[DFT-LDA] zinc-blende GaP (F-43m): static permittivity = 12.5; vs expt.: static permittivity 11.1 (cubic)
[DFT (PBEsol)] ZrGa2Al (Fm-3m, no. 225) (remark: doubtful: the cell is unstable against strain in DFT): elastic constant C11 = 21.38 GPa, elastic constant C12 = 125.3 GPa, elastic constant C44 = -54.86 GPa